Calculated properties

Q: What does r2SCAN give for CuCd2GaS4 (Cm)?
A: The unit cell volume (Z = 2) is 349.9 Å³ and the volume per atom is 21.87 Å³.

Q: What does r2SCAN give for SrBeC4 (R32)?
A: The unit cell volume (hexagonal axes, 54 atoms) is 1022 Å³.

Q: What does r2SCAN-L give for LiYCu4 (F-43m)?
A: The cell volume V (24 atoms) is 362.3 Å³.

Task: estimate the PBEsol result for GaAlNAs (P3m1).
Answer: cell volume 64.23 Å³ and number of atoms in the cell 4